Calculated properties

Pd2CaBaO5 [#2] was studied in DFT-r2SCAN, where its cell volume V (Z = 2) equals 264.4 Å³.
Np3CuTl2O12 [#2] was studied in r2SCAN+U, where its volume of the unit cell (Z = 1) equals 320.6 Å³.